Simulation summary

α-tantalum hemicarbide
functional: r2SCAN+rVV10
magnetic moment: 0.00 μB/atom

Li2ZrN2 [P-3m1]
functional: PBEsol
elastic constant C13: 58.48 GPa
elastic constant C33: 204.8 GPa
elastic constant C44: 108.4 GPa
Poisson's ratio (Hill average): 0.168
longitudinal speed of sound in a polycrystal: 8.217 km/s
transverse speed of sound in a polycrystal: 5.192 km/s